Simulation summary

Ruddlesden-Popper Sr3Fe2O6 [I4/mmm] was studied in r²SCAN+U, where its magnetic moment equals 0.00 μB per formula unit.

Within DFT-r2SCAN, monoclinic Ru₂AsP₃ [Pm] is found to have a magnetic moment of 0.00 μB per formula unit.

Within DFT-r2SCAN, tetragonal LuOF [I4₁md] is found to have a magnetic moment of 0.00 μB per formula unit.

YCuS2 [P3m1] was studied in DFT-r2SCAN, where its magnetic moment equals 0.00 μB per formula unit.

Within DFT-r2SCAN, monoclinic calcium lanthanum tantalum oxide (Ca₂LaTaO₆) [P2₁] is found to have a magnetic moment of 0.00 μB per formula unit.

hexagonal yttrium copper arsenide (Y₂CuAs₂) [P6₃/mmc] was studied in DFT-r2SCAN, where its magnetic moment equals 0.00 μB per formula unit.

Within HSEsol, TlLuAu2Br6 [P1] is found to have a magnetic moment of 0.00 μB per formula unit.

Within DFT-r2SCAN, tetragonal Ta₂RuFePb₄O₁₂ [I4/mmm] (remark: another spin order may be lower) is found to have a magnetic moment of 6.0 μB per formula unit.

tetragonal Ba-Sr-Zn compound Ba₄SrZn [P4/mmm] was studied in DFT-r2SCAN, where its magnetic moment equals 0.00 μB per formula unit.

Li2Ni12P7 [P-6] was studied in r²SCAN+rVV10, where its magnetic moment equals 0.00 μB per formula unit.

Ti9C6Bi2 [C2/m] was studied in DFT-r2SCAN, where its magnetic moment equals 0.00 μB per formula unit.

Ba9MnSn9Ge8 [R3m] was studied in DFT-r2SCAN (remark: the magnetic order is undecided), where its magnetic moment equals 5.01 μB per formula unit.

Within HSE06+D3, tetragonal ZnAg₂GeSe₄ [I4̄] is found to have a magnetic moment of 0.00 μB per formula unit.

orthorhombic CrFCl₂ [Immm] was studied in SCAN (remark: other calculations of this phase find no net moment), where its magnetic moment equals 3.0 μB per formula unit.

hexagonal Ni-Pt compound NiPt [P6̄m2] was studied in DFT-PBE, where its magnetic moment equals 1.06 μB per formula unit.

Within DFT-r2SCAN, orthorhombic HfGeO₄ [Cmmm] is found to have a magnetic moment of 0.00 μB per formula unit.

tetragonal Mn-Ir-Zn compound Mn₂Ir₃Zn [P4/mmm] was studied in DFT-PBEsol (remark: not the ground state), where its magnetic moment equals 1.40 μB per formula unit.

B2 IrAl [Pm-3m] was studied in DFT-PBE, where its magnetic moment equals 0.00 μB per formula unit.

tetragonal titanium aluminum tantalum oxide (TiAlTa₂O₈) [I4̄] was studied in DFT-HSE06 (remark: another spin order may be lower), where its magnetic moment equals 1.00 μB per formula unit.

Within DFT-r2SCAN, hexagonal CaLaO₄B [P6̄2m] is found to have a magnetic moment of 0.00 μB per formula unit.

Within r²SCAN+rVV10, tetragonal calcium manganese oxide (Ca₂MnO₄) [I4/mmm] (remark: not the ground state) is found to have a magnetic moment of 3.03 μB per formula unit.

rhombohedral manganese cobalt oxide (Mn₇CoO₁₂) [R3̄] was studied in DFT-r2SCAN (remark: another spin order may be lower), where its magnetic moment equals 29.30 μB per formula unit.

Within r²SCAN+rVV10, ZrIr [Pm-3m] is found to have a magnetic moment of 0.00 μB per formula unit.

orthorhombic magnesium scandium chromium sulfide (MgScCrS₄) [Imma] was studied in DFT-r2SCAN, where its magnetic moment equals 0.00 μB per formula unit.

tetragonal MoSn₇Cd₈Cu₁₆Te₃₂ [I4̄2m] was studied in r²SCAN+rVV10 (remark: the magnetic order is undecided), where its magnetic moment equals 2.00 μB per formula unit.

rhombohedral Ba-Ca-Ni-Ga compound BaCaNiGa [R3m] was studied in r²SCAN+rVV10, where its magnetic moment equals 0.00 μB per formula unit.

Within r²SCAN+rVV10, monoclinic Sr₄LiNaRb₂I₁₂ [C2/m] is found to have a magnetic moment of 0.00 μB per formula unit.

rhombohedral copper tungsten chloride (CuWCl₆) [R3] was studied in r²SCAN+rVV10, where its magnetic moment equals 1.00 μB per formula unit.

PdPt2Ni4 [C2/m] was studied in DFT-r2SCAN (remark: another spin order may be lower), where its magnetic moment equals 4.32 μB per formula unit.

hexagonal Na-Pd compound NaPd₂ [P6₃/mmc] was studied in DFT-r2SCAN, where its magnetic moment equals 0.00 μB per formula unit.

orthorhombic tin zirconium chromium oxide (Sn₅ZrCr₄O₁₅) [Cmm2] was studied in PBE+U (remark: another spin order may be lower), where its magnetic moment equals 8.10 μB per formula unit.

Within LAK, cubic lithium phosphide (Li₃P) [Fm3̄m] is found to have a magnetic moment of 0.00 μB per formula unit.